Calculated properties

With PBEsol, we obtain for Ta4Mo in No. 87 a resistivity–mean free path product in the basal plane of 7.194 10⁻¹⁶ Ω m², a product of resistivity and electron mean free path along the c direction of 4.584 10⁻¹⁶ Ω m², an isotropic Poisson ratio (VRH) of 0.354, a longitudinal sound speed in the polycrystalline material of 4.431 km/s, an isotropic aggregate VS of 2.104 km/s and a Debye temperature from elastic constants of 273.2 K. Calculations on Pt in R-3m with r2SCAN yield a resistivity–mean free path product in the basal plane of 3.811 10⁻¹⁶ Ω m², a product of resistivity and electron mean free path along the c direction of 6.623 10⁻¹⁶ Ω m² and an energy relative to the face-centred cubic (fcc) structure of 43.52 meV atom⁻¹.